Simulation summary

Ruddlesden-Popper Sr2TiO4 [I4/mmm], N on O's site, site 4c at 0 0.5 0 by r2SCAN with HSE06 band edges (remark: further charges may be stable) -> E(+3/+2) - E_VBM 1.14 eV, E_CBM - E(+3/+2) 2.38 eV, E(+2/0) - E_VBM 1.42 eV, E_CBM - E(+2/0) 2.10 eV, acceptor ionization energy (0/−1) 1.64 eV, E_CBM - E(0/−1) 1.88 eV
orthorhombic Y2W3O12 [Pbcn], F on O's site, site 8d at 0.24 0.18 0.48 by r2SCAN with HSE06 band edges -> E(+1/0) - E_VBM 4.26 eV, donor ionization energy (+1/0) 1.90 eV, acceptor ionization energy (0/−1) 5.29 eV
tetragonal AgIn2AsS2 [I-4m2], silver vacancy defect (v_Ag) by hybrid DFT (HSE06) -> acceptor ionization energy (0/−1) 0.06 eV, E_CBM - E(0/−1) 0.74 eV
rhombohedral PZT 50/50 [R3m], chromium at an interstitial site (Cr_i) by r2SCAN with HSE06 band edges (remark: further charges may be stable) -> E(+3/+2) - E_VBM 1.93 eV, E_CBM - E(+3/+2) 1.96 eV
orthorhombic LaMg2NbN4 [Pmn21], niobium vacancy defect (v_Nb) by r2SCAN with HSE06 band edges (remark: further charges may be stable) -> E(+3/+1) - E_VBM 1.21 eV, E_CBM - E(+3/+1) 2.30 eV, E(+1/−1) - E_VBM 2.23 eV, E_CBM - E(+1/−1) 1.28 eV, E(−1/−5) - E_VBM 2.59 eV, E_CBM - E(−1/−5) 0.91 eV
monoclinic HfO2 [P21/c], Sn on Hf's site next to W on Hf's site by hybrid DFT (HSE06) -> E(+2/+1) - E_VBM 2.93 eV, E_CBM - E(+2/+1) 2.76 eV, E(+1/0) - E_VBM 3.52 eV, donor ionization energy (+1/0) 2.16 eV, E(0/−2) - E_VBM 4.49 eV, E_CBM - E(0/−2) 1.20 eV
rhombohedral InGaO3 [R-3], magnesium incorporated on the indium sublattice (Mg_In) by DD-RSH-CAM (remark: further charges may be stable) -> acceptor ionization energy (0/−1) 1.91 eV, E_CBM - E(0/−1) 2.58 eV
Sr2BN2F [Pnma], F on N's site, site 4c at 0.32 0.25 0.73 by hybrid DFT (HSE06) (remark: further charges may be stable) -> E(+2/0) - E_VBM 0.89 eV, E_CBM - E(+2/0) 2.85 eV